| crystal | functional | remark | result |
|---|---|---|---|
| Ni(111) coating on Ta<sub>2</sub>O<sub>5</sub>(100) (B-type pentoxide type) | r2SCAN+rVV10 with HSE06 band edges | - | electron barrier 1.02 eV |
| Mg(0001) coating on BeO(10−10) (wurtzite type) | r2SCAN+rVV10 with HSE06 band edges | - | electron barrier 4.38 eV |
| ScGe<sub>2</sub>(010) [Cmcm]/La<sub>2</sub>Zr<sub>2</sub>O<sub>7</sub>(110) [Fd-3m] Schottky contact | r2SCAN+rVV10 with HSE06 band edges | this method failed a lab check: a barrier's change between two metals on one substrate | electron barrier 1.46 eV; hole barrier 4.08 eV |
| I41md TaAs(001) on Aea2 Si2CN4(100) | r2SCAN+rVV10 with HSE06 band edges | this method failed a lab check: a barrier's change between two metals on one substrate | electron barrier 2.93 eV; hole barrier 2.84 eV |
| Fm-3m ScSb(100) on P63/mmc LaSeF(10-14), fit 2 | r2SCAN+rVV10 with HSE06 band edges | this method failed a lab check: a barrier's change between two metals on one substrate | electron barrier 0.391 eV; hole barrier 2.06 eV |
| Ni<sub>3</sub>Ge on top of ZnO(10-10) | r2SCAN with HSE06 band edges | this method failed its lab check | electron barrier 0.00 eV; hole barrier 2.50 eV |
| NbSb<sub>2</sub>(20-1) [C2/m]/SiO<sub>2</sub>(100) [I-42d] Schottky contact | r2SCAN+rVV10 with HSE06 band edges | this method failed a lab check: a barrier's change between two metals on one substrate | electron barrier 3.50 eV; hole barrier 4.33 eV |
| Hf<sub>2</sub>Te(001) [C2/m]/AuI(001) [P4<sub>2</sub>/ncm] Schottky contact | r2SCAN+rVV10 with HSE06 band edges | this method failed a lab check: a barrier's change between two metals on one substrate | electron barrier 1.48 eV; hole barrier 0.62 eV |
| Rh(111) coating on La<sub>2</sub>O<sub>3</sub>(0001) (A-type sesquioxide type) | r2SCAN+rVV10 with HSE06 band edges | - | electron barrier 2.84 eV |
| ZrTe(10-11) [P-6m2]/Ba<sub>3</sub>SiO<sub>5</sub>(112) [I4/mcm] Schottky contact | r2SCAN+rVV10 with HSE06 band edges | this method failed a lab check: a barrier's change between two metals on one substrate | electron barrier 3.06 eV; hole barrier 1.88 eV |
| ErSi on top of Si(110), with interfacial Ba | r2SCAN with HSE06 band edges | this method failed its lab check; 4f levels left out | electron barrier 0.51 eV; hole barrier 0.61 eV |
| Bi<sub>2</sub>Ir<sub>2</sub>O<sub>7</sub>(100) [Fd-3m]/In<sub>2</sub>O<sub>3</sub>(100) [Ia-3] Schottky contact | r2SCAN+rVV10 with HSE06 band edges | this method failed a lab check: a barrier's change between two metals on one substrate | electron barrier -0.0496 eV; hole barrier 2.65 eV |
| Zr2Si on Si(001) | r2SCAN with HSE06 band edges | - | electron barrier 0.381 eV; hole barrier 0.738 eV |
| Pt2Ge on diamond(001) | r2SCAN with HSE06 band edges | this method failed its lab check | electron barrier 4.56 eV; hole barrier 0.74 eV |
| HoMg(110) [Pm-3m]/AlSb(110) [F-43m] Schottky contact | r2SCAN+rVV10 with HSE06 band edges | this method failed a lab check: a barrier's change between two metals on one substrate; 4f levels left out | electron barrier 0.82 eV; hole barrier 0.74 eV |
| NbSi2 on InGaAs2(001) | r2SCAN with HSE06 band edges | this method failed a lab check: a barrier's change between two contacts on one III–V crystal; this method failed a lab check: a barrier's change between two nitrides or other such compounds on Si or Ge | electron barrier -0.23 eV; hole barrier 0.75 eV |